DFT results

r2SCAN gives YNiRuGe2 in I-4m2 a unit cell volume of 166.9 Å³ and a number of formula units Z of 2.
r2SCAN predicts that orthorhombic PtRhSb in Pnma has a volume of the conventional unit cell of 205.8 Å³ and a number of atoms in the cell of 12.